{"compound": "CuPt-ordered GaAlAs2", "space_group": "R3m", "system": "interstitial Al", "method": "r2SCAN with HSE06 band edges", "transition level ε(0/+) measured from the VBM [eV]": 1.70, "donor ionization energy (0/+) [eV]": 0.01}
{"compound": "Bi4Pd", "space_group": "P4/nbm, No. 125", "method": "r2SCAN+rVV10", "unscreened Drude plasma energy [eV]": 5.35, "minimum unscreened ħω_p over polarizations [eV]": 5.23, "lowest volume plasmon energy E_p [eV]": 14.68, "plasmonic quality factor −ε_1/ε_2 at 633 nm": 0.17, "solar absorptance α_s (opaque) [%]": 32, "visible light transmittance of a 10 nm film [%]": 14}